DFT results

At the DFT-LDA level, Hf₂ZrSeTe₅ in P3m1, trigonal shows a density of states within about 0.2 eV of the Fermi level of 0.263 states/eV per atom.
According to r²SCAN, Ta2AlB6 in P6/mmm (remark: metallic, and in good metals electrons carry most of the heat) has a bulk over shear modulus of 1.62, a longitudinal sound speed of 7.28 km/s, a transverse sound speed of 4.24 km/s, a mean sound speed of 4.70 km/s, a Debye temperature of 676 K and a minimum lattice thermal conductivity of 2.0 W/(m K).
At the r²SCAN + SOC level, electrons in BaZnPF in P4/nmm (remark: The undoped crystal's own electrons and holes change the coefficient by 10 μV/K or more up to 10¹⁸ per cm³ at 900 K, and the second set's often at heavier doping and lower temperature too. Those values hang on the gap, and on giving electrons and holes the same relaxation time. r2SCAN usually makes a gap too narrow. HSE06 gives these bands a gap of 1.19 eV) shows a highest power factor over relaxation time (300 K) of 4.6 ×10¹⁰ W/(m K² s), a highest power factor over relaxation time (600 K) of 11 ×10¹⁰ W/(m K² s) and a highest power factor over relaxation time (900 K) of 16 ×10¹⁰ W/(m K² s).
According to r²SCAN, NdCrB₄ in Pbam, orthorhombic has a formation energy of -0.6 eV per atom.
According to r²SCAN, GdRu2Si in Cmcm (remark: the magnetic order is undecided) has a largest atomic moment of 7.07 μB, a magnetisation of 1.18 T, a size of the spin polarisation at Fermi level of 1 % and a lead of parallel spins over the best other order of 1 meV per magnetic atom.
According to r²SCAN+U, FeScTeO6 in P42nm (at 600 K) has a median free path (heat carriers) of 26 nm, a median speed (heat carriers) of 3.9 km/s and a median lifetime (heat carriers) of 5.4 ps.
At the r²SCAN level, SrCu₂In₂ in C2/m, monoclinic shows a nearest neighbours (Cu–Cu) of 2.56 Å, a nearest neighbours (Cu–In) of 2.64 Å and a nearest neighbours (Sr–Cu) of 3.09 Å.
According to r²SCAN+rVV10, BaAuI₆ in P-1, triclinic has a states at the Fermi level per eV per atom of its element (Ba 5d) of 0.021, a states at the Fermi level per eV per atom of its element (Au 5d) of 0.13 and a states at the Fermi level per eV per atom of its element (I 5p) of 0.15.
According to MACE-MPA-0 (machine-learned potential), Mg₄Zn₄S₇Se in P3m1, trigonal ((10-10) plane strained biaxially by -3%) has a volume of 21 Å³ per atom.
According to r²SCAN+D4, PS2 in C2 has a volume of 23 Å³ per atom.
According to r²SCAN, the (102) surface plane of Mg₃ZnTe₄ in I-42m, tetragonal has a surface ionization energy of 5.9 eV.
According to r²SCAN, Zr₅Bi₂ in C2/c, monoclinic has an interband ε2 (3 eV) of 18 and an interband ε2 (5 eV) of 11.
At the r²SCAN level, a self-trapped hole polaron in KBOF₂ in P2₁/c, monoclinic shows a trapping energy of 1.57 eV, a level above valence band of 3.69 eV and a distortion energy of 2.12 eV.
According to r²SCAN, Zr7Pd3 in P63mc has an absorption of a small sphere in water (400 to 700 nm) of 15 μm²/μm³ and an absorption of a small sphere in water (700 to 1350 nm) of 4.2 μm²/μm³.
According to r²SCAN, FeGeAsO in Pmc21 has a plasma frequency of 1.76 eV, a rms Fermi velocity of 2.54 ×10⁵ m/s, a resistivity times mean free path of 49.5 ×10⁻¹⁶ Ω m², a lowest plasma frequency of 1.35 eV, a highest plasma frequency of 2.18 eV and a resistivity times mean free path along best axis of 32.9 ×10⁻¹⁶ Ω m².
According to r²SCAN, NiGe2 in Cmce has a field gradient Vzz (Ni) of -1.82 ×10²¹ V/m², a field gradient's asymmetry (Ni) of 0.06, a quadrupole coupling size (Ni) of 7.12 MHz and a highest NQR line (Ni) of 3.56 MHz.